DFT results

formula & symmetry & method & result \\
\hline
GaAlSb$_{2}$ & Cm & MACE-MPA-0 (machine-learned potential) & volume of the conventional unit cell 954.0 Å³; number of formula units Z 8; volume per atom 29.81 Å³ \\
Ca$_{10}$Ge$_{16}$B$_{6}$O$_{51}$ & Pba2 & r2SCAN+D3 & volume of the conventional unit cell (166 atoms) 1864 Å³ \\
Ga$_{2}$PdY$_{2}$ & P4/mbm & r2SCAN & conventional cell volume 210.0 Å³; number of formula units Z 2 \\
Ti$_{2}$HfPb$_{3}$O$_{9}$ & P4mm & r2SCAN & unit cell volume (Z = 1) 199.4 Å³ \\
Zn$_{16}$HgMg$_{7}$S$_{24}$ & Pm & r2SCANh & conventional cell volume 993.1 Å³; number of formula units Z 1 \\
molybdenum disulfide (MoS$_{2}$) & P4$_{2}$/mnm & r2SCAN & cell volume (Z = 2) 110.9 Å³ \\
CSi$_{7}$ & Pm & MACE-MPA-0 (machine-learned potential) & unit cell volume 141.5 Å³; number of formula units Z 1 \\
B1 yttrium nitride & - & PBE & volume of the unit cell (Z = 4) 118.1 Å³ \\
indium fluoride (InF$_{3}$) & Cmcm & r2SCAN & cell volume (Z = 12) 860.2 Å³ \\
BiCu$_{2}$Sb & P$\bar{6}$m2 & PBE & cell volume V 83.10 Å³; number of formula units Z 1 \\
Mg$_{2}$Cd$_{3}$Te$_{5}$ & Imm2 & LDA & unit cell volume 667.5 Å³; number of formula units Z 2 \\
PbGe3 & Cmcm & LDA & unit cell volume 428.2 Å³; number of formula units Z 4 \\
LaTi2Ir2 & Fmmm & optPBE-vdW & cell volume V 407.7 Å³; number of formula units Z 4 \\
Ti4Mo4C5 & Cm & PBE & unit cell volume (Z = 2) 314.7 Å³ \\
RuIrCo & P3m1 & LDA & unit cell volume (3 atoms) 37.43 Å³; volume per atom 12.48 Å³ \\
ordered La$_{2}$PtPdAs$_{1.5}$P$_{0.5}$ & Pmm2 & SevenNet-l3i5 (machine-learned potential) & unit-cell volume 269.0 Å³; number of atoms in the cell 12 \\
Al$_{2}$Pd$_{4}$Mg$_{3}$ & P$\bar{3}$m1 & r2SCAN & unit cell volume (Z = 1) 138.5 Å³ \\
Bi$_{2}$Ni & Pnma & r2SCAN+rVV10 & unit-cell volume 280.2 Å³; number of formula units Z 4; volume per atom 23.35 Å³ \\
WCrF$_{7}$ & C2/c & r2SCAN+U+rVV10 & cell volume V (Z = 4) 517.7 Å³ \\
YRbGeO$_{4}$ & Pnma & r2SCAN+rVV10 & conventional cell volume (28 atoms) 504.8 Å³ \\
ScTa2 & Fd-3m & rMS-RPBEl & unit cell volume (24 atoms) 490.4 Å³ \\
Mg$_{2}$BaH$_{6}$ & P4/mmm & r2SCAN & unit cell volume 124.3 Å³; number of formula units Z 1 \\
Co2Si & Pnma & PET-OMat-S (machine-learned potential) & cell volume V (Z = 4) 127.8 Å³ \\
PtSr$_{2}$Te & Fm$\bar{3}$m & r2SCAN & cell volume (Z = 4) 463.8 Å³ \\
Ba$_{2}$PCl & R$\bar{3}$m & r2SCAN & unit cell volume (hexagonal axes) 427.0 Å³; number of atoms in the cell 12; volume per atom 35.58 Å³ \\
Fe3PbTe2 & P63/mmc & rVV10 & unit cell volume (12 atoms) 269.2 Å³; volume per atom 22.44 Å³ \\
FeSnSi & I4/mmm & PBEsol & volume of the unit cell 182.4 Å³; number of formula units Z 4; volume per atom 15.20 Å³ \\
In$_{2}$La$_{6}$O & Fm$\bar{3}$m & PBEsol & conventional cell volume (36 atoms) 1020 Å³ \\
In$_{2}$Eu$_{3}$P$_{4}$ & Pnnm & vdW-DF-cx & volume of the unit cell (18 atoms) 430.6 Å³; volume per atom 23.92 Å³ \\
Au$_{2}$MgSe$_{4}$ & I4$_{1}$/a & PBEsol0 & cell volume 601.2 Å³; number of atoms in the cell 28 \\
AlGePo & R-3m & HSE06 & volume of the unit cell (hexagonal axes, 18 atoms) 556.9 Å³ \\
Ge$_{3}$SnO$_{8}$ & P2/m & CHGNet 0.3.0+D3(BJ) (machine-learned potential) & unit cell volume 123.1 Å³; number of formula units Z 1 \\